DFT results

## AsBiC2Zr4 (space group P-6m2, #187)
r2SCAN results
states at the Fermi level: 0.48 per eV per atom